First-principles data

formula  symmetry  functional  remark  highest zone-center phonon [cm⁻¹]
Al5PtCo2 intermetallic  #139  optPBE-vdW  without LO-TO splitting  359